* Ru4Co3KO12 (space group Im-3): DFT-r2SCAN formation energy from the elements -1.2 eV per atom